Simulation summary

[HSE06 + SOC] BaAu2P4 (Fddd): undoped Seebeck coefficient (600 K) = 212 μV/K, undoped Seebeck coefficient (900 K) = 177 μV/K